Simulation summary

* RbPbScF6 (Imma): r2SCAN average electron effective mass 0.92 m_0
* triclinic GaSe$_2$ (P1, #1): r2SCAN+rVV10 Ga–Se nearest-neighbor distance 2.33 Å, nearest-neighbour spacing d(Se–Se) 2.41 Å